First-principles data

| Compound | Symmetry | System | Functional | Result |
|---|---|---|---|---|
| Hf$_2$BBi | No. 194 | - | r2SCAN meta-GGA | ε$_2$^inter(3 eV) 11; ε$_2$^inter(5 eV) 9.8 |
| Y2IrZn | Amm2 | - | r2SCAN meta-GGA | cell volume per atom 22 Å3/atom |
| Y$_5$Se$_2$S$_5$ | No. 12 | - | r2SCAN meta-GGA | second-order elastic constant C$_{11}$ 121 GPa; second-order elastic constant C$_{12}$ 48.4 GPa; second-order elastic constant C$_{13}$ 57.4 GPa; second-order elastic constant C$_{22}$ 152 GPa; second-order elastic constant C$_{23}$ 40.8 GPa; second-order elastic constant C$_{33}$ 123 GPa |
| V$_5$Fe | No. 123 | - | MACE-MPA-0 (machine-learned potential) | cell volume per atom 13 Å3/atom |
| Tl$_2$TeO$_3$ | No. 14 | F dopant on an O site (FO), crystallographic site 4e, x/a = 0.11, y/b = 0.7, z/c = 0.34 | HSE06 hybrid DFT | (+/−) defect level above the top of the valence band 2.36 eV; (+/−) defect level below the bottom of the conduction band 0.73 eV |
| Ca$_2$Cr$_2$N$_3$ | No. 12 | - | r2SCAN meta-GGA | second-order elastic constant C$_{44}$ 54.3 GPa; second-order elastic constant C$_{55}$ 71.6 GPa; second-order elastic constant C$_{66}$ 66.9 GPa; second-order elastic constant C$_{15}$ -21.8 GPa; second-order elastic constant C$_{25}$ 4.9 GPa; second-order elastic constant C$_{35}$ 1.3 GPa |
| HfNb$_2$Mn | No. 71 | - | r2SCAN meta-GGA | hafnium 5d density of states at the Fermi energy per eV per hafnium atom 0.47; niobium 4d density of states at the Fermi energy per eV per niobium atom 0.66; manganese 3d density of states at the Fermi energy per eV per manganese atom 0.63 |
| Nb$_3$V$_8$Au | No. 156 | - | r2SCAN meta-GGA | relative change in magnetic moment per unit volumetric strain, (dM/M)/(dV/V) 9.98; bulk modulus 179 GPa |
| InSiTe$_3$ | No. 162 | Se dopant on a Te site (SeTe), at the chemical potential limit most favorable to the defect | r²SCAN+rVV10 with HSE06 band edges | energy of defect formation with the Fermi level at the gap centre 0.08 eV |
| Mg5PdZn2 | I4/mcm | - | r2SCAN meta-GGA | palladium 4d density of states at the Fermi energy per eV per palladium atom 0.097; zinc 3d density of states at the Fermi energy per eV per zinc atom 0.005 |
| MgNiGe | Pnma | - | r2SCAN meta-GGA | electron-phonon coupling parameter λ$_{ep}$ 0.35; percentage of the electron-phonon coupling constant λ from the three lowest branches 29 %; SC transition temperature (Tc) 0.00 K; anisotropic superconducting transition temperature 0.10 K; γ (with electron-phonon mass enhancement) 3.6 mJ/(K² mol of formula units); spin-summed density of states at the Fermi energy 0.38 per eV per atom |
| Ba$_3$W$_2$O$_9$ | No. 167 | - | r2SCAN meta-GGA | average phonon frequency of the Ba atoms 92 cm^-1; average phonon frequency of the W atoms 187 cm^-1; average phonon frequency of the O atoms 427 cm^-1 |